Computed values

Ni5Zn2Ga (space group I4/mmm); r2SCAN; E_hull: 23 meV atom⁻¹; cohesive energy of the solid: 3.87 eV atom⁻¹; density of states at the Fermi energy: 0.54 per eV per atom; band-structure Sommerfeld coefficient γ_band: 10.16 mJ/(mol K²); ρ: 9.07 g cm⁻³
LaMg₂Zn₃ (space group P6/mmm); r2SCAN; E_hull: 54 meV atom⁻¹; cohesive energy of the solid: 2.19 eV atom⁻¹; density of states at the Fermi energy: 0.40 per eV per atom; band-structure Sommerfeld coefficient γ_band: 5.58 mJ/(mol K²); ρ: 5.21 g cm⁻³
Sr₃Pt₈Ga (space group R3m); r2SCAN; E_hull: 70 meV atom⁻¹; cohesive energy of the solid: 5.27 eV atom⁻¹; density of states at the Fermi energy: 0.36 per eV per atom; band-structure Sommerfeld coefficient γ_band: 10.1 mJ/(mol K²); ρ: 13.48 g cm⁻³; E_form (SOC): -0.756 eV atom⁻¹
Hf2MnAl3 (space group P63/mmc); r2SCAN; E_hull: 0.0 meV atom⁻¹; cohesive energy of the solid: 4.94 eV atom⁻¹; density of states at the Fermi energy: 0.46 per eV per atom; band-structure Sommerfeld coefficient γ_band: 6.48 mJ/(mol K²); ρ: 8.05 g cm⁻³; E_form (SOC): -0.491 eV atom⁻¹
Rb₃As₂ (space group C2/c); r2SCAN+rVV10; E_hull: 19 meV atom⁻¹; cohesive energy of the solid: 2.23 eV atom⁻¹; density of states at the Fermi energy: 0.68 per eV per atom; band-structure Sommerfeld coefficient γ_band: 8.00 mJ/(mol K²); ρ: 3.77 g cm⁻³
Sc₂GaGe₂ (space group P4/mbm); r2SCAN; E_hull: 60 meV atom⁻¹; cohesive energy of the solid: 4.40 eV atom⁻¹; density of states at the Fermi energy: 0.46 per eV per atom; band-structure Sommerfeld coefficient γ_band: 5.45 mJ/(mol K²); ρ: 5.48 g cm⁻³
Au8In3 (space group C2/m); r2SCAN; E_hull: 20 meV atom⁻¹; cohesive energy of the solid: 3.28 eV atom⁻¹; density of states at the Fermi energy: 0.28 per eV per atom; band-structure Sommerfeld coefficient γ_band: 7.3 mJ/(mol K²); ρ: 15.64 g cm⁻³; E_form (SOC): -0.135 eV atom⁻¹
MnPdTe4 (space group C2/m); r2SCAN+rVV10; E_hull: 24 meV atom⁻¹; cohesive energy of the solid: 3.34 eV atom⁻¹; density of states at the Fermi energy: 0.39 per eV per atom; band-structure Sommerfeld coefficient γ_band: 5.58 mJ/(mol K²); ρ: 7.33 g cm⁻³; E_form (SOC): -0.354 eV atom⁻¹
Ti₃Nb₂Mo₂ (space group C2/m); r2SCAN; E_hull: 35 meV atom⁻¹; cohesive energy of the solid: 5.50 eV atom⁻¹; density of states at the Fermi energy: 1.11 per eV per atom; band-structure Sommerfeld coefficient γ_band: 18.34 mJ/(mol K²); ρ: 7.40 g cm⁻³
HfTa2Mn3 (space group P4/mmm); r2SCAN; E_hull: 65 meV atom⁻¹; cohesive energy of the solid: 5.40 eV atom⁻¹; density of states at the Fermi energy: 0.54 per eV per atom; band-structure Sommerfeld coefficient γ_band: 7.56 mJ/(mol K²); ρ: 13.41 g cm⁻³; E_form (SOC): -0.090 eV atom⁻¹
Sc₆IrIn₅ (space group Immm); r2SCAN; E_hull: 47 meV atom⁻¹; cohesive energy of the solid: 4.21 eV atom⁻¹; density of states at the Fermi energy: 0.64 per eV per atom; band-structure Sommerfeld coefficient γ_band: 18.2 mJ/(mol K²); ρ: 6.74 g cm⁻³; E_form (SOC): -0.607 eV atom⁻¹
LaPdSn₂ (space group Cmcm); r2SCAN; E_hull: 0.0 meV atom⁻¹; cohesive energy of the solid: 4.49 eV atom⁻¹; density of states at the Fermi energy: 0.42 per eV per atom; band-structure Sommerfeld coefficient γ_band: 3.92 mJ/(mol K²); ρ: 7.90 g cm⁻³; E_form (SOC): -0.849 eV atom⁻¹
BaMgRhSi (space group P4/nmm); r2SCAN; E_hull: 93 meV atom⁻¹; cohesive energy of the solid: 4.03 eV atom⁻¹; density of states at the Fermi energy: 0.35 per eV per atom; band-structure Sommerfeld coefficient γ_band: 3.28 mJ/(mol K²); ρ: 4.43 g cm⁻³
Sr₂LaZn₂As₄ (space group C2/m); r2SCAN+rVV10; E_hull: 44 meV atom⁻¹; cohesive energy of the solid: 3.75 eV atom⁻¹; density of states at the Fermi energy: 0.26 per eV per atom; band-structure Sommerfeld coefficient γ_band: 5.49 mJ/(mol K²); ρ: 5.58 g cm⁻³
ordered ZnGa₀.₂₅Al₁.₇₅ (space group P3̄m1); r2SCAN; E_hull: 41 meV atom⁻¹; cohesive energy of the solid: 2.78 eV atom⁻¹; density of states at the Fermi energy: 0.34 per eV per atom; band-structure Sommerfeld coefficient γ_band: 2.43 mJ/(mol K²); ρ: 4.62 g cm⁻³
Ti₃Te₂Se₂ (space group C2/m); r2SCAN; E_hull: 0.0 meV atom⁻¹; cohesive energy of the solid: 4.50 eV atom⁻¹; density of states at the Fermi energy: 0.45 per eV per atom; band-structure Sommerfeld coefficient γ_band: 7.42 mJ/(mol K²); ρ: 5.80 g cm⁻³; E_form (SOC): -1.113 eV atom⁻¹
Ti₆IrPd (space group Pm3̄); r2SCAN; E_hull: 1 meV atom⁻¹; cohesive energy of the solid: 5.39 eV atom⁻¹; density of states at the Fermi energy: 0.75 per eV per atom; band-structure Sommerfeld coefficient γ_band: 14.08 mJ/(mol K²); ρ: 7.65 g cm⁻³; E_form (SOC): -0.481 eV atom⁻¹
La₂Mg₁₆Rh (space group R3m); r2SCAN; E_hull: 63 meV atom⁻¹; cohesive energy of the solid: 2.24 eV atom⁻¹; density of states at the Fermi energy: 0.55 per eV per atom; band-structure Sommerfeld coefficient γ_band: 24.5 mJ/(mol K²); ρ: 2.82 g cm⁻³
La3Ru4Si12 (space group Cmce); r2SCAN; E_hull: 65 meV atom⁻¹; cohesive energy of the solid: 5.51 eV atom⁻¹; density of states at the Fermi energy: 0.24 per eV per atom; band-structure Sommerfeld coefficient γ_band: 10.8 mJ/(mol K²); ρ: 5.96 g cm⁻³
La₂CoCu (space group Amm2); r2SCAN; E_hull: 97 meV atom⁻¹; cohesive energy of the solid: 4.14 eV atom⁻¹; density of states at the Fermi energy: 0.68 per eV per atom; band-structure Sommerfeld coefficient γ_band: 6.44 mJ/(mol K²); ρ: 6.92 g cm⁻³
CoRh₃Pt₂ (space group C2/m); r2SCAN; E_hull: 59 meV atom⁻¹; cohesive energy of the solid: 5.42 eV atom⁻¹; density of states at the Fermi energy: 1.17 per eV per atom; band-structure Sommerfeld coefficient γ_band: 16.56 mJ/(mol K²); ρ: 14.99 g cm⁻³; E_form (SOC): -0.015 eV atom⁻¹
Y₂TaRuSi₂ (space group P4̄m2); r2SCAN; E_hull: 75 meV atom⁻¹; cohesive energy of the solid: 6.02 eV atom⁻¹; density of states at the Fermi energy: 0.55 per eV per atom; band-structure Sommerfeld coefficient γ_band: 7.80 mJ/(mol K²); ρ: 7.28 g cm⁻³; E_form (SOC): -0.720 eV atom⁻¹
Sc2Mg3Cu4 (space group P-3m1); r2SCAN; E_hull: 47 meV atom⁻¹; cohesive energy of the solid: 3.34 eV atom⁻¹; density of states at the Fermi energy: 0.56 per eV per atom; band-structure Sommerfeld coefficient γ_band: 11.88 mJ/(mol K²); ρ: 4.62 g cm⁻³
Zr₃Cu₂Zn₃ (space group P6̄2m); r2SCAN; E_hull: 102 meV atom⁻¹; cohesive energy of the solid: 3.85 eV atom⁻¹; density of states at the Fermi energy: 0.94 per eV per atom; band-structure Sommerfeld coefficient γ_band: 17.76 mJ/(mol K²); ρ: 7.21 g cm⁻³